With r2SCAN with HSE06 band edges, we obtain for interstitial Ti in SrTiO3 (Imma) (remark: further charges may be stable; By its imaginary polar vibration the perfect crystal would distort at 0 K, and these numbers are for the undistorted form) a number of unpaired electrons in the +4 charge state of 0.00 and a number of unpaired electrons in the +3 charge state of 1.
Calculations on Cl on O's site in C18H15CrNO3 (P-1) (site 2i at 0.41 0.1 0.03) with r2SCAN+rVV10 with HSE06 band edges yield a number of unpaired electrons in the +1 charge state of 0.00, a number of unpaired electrons in the 0 charge state of 1 and a number of unpaired electrons in the -1 charge state of 0.00.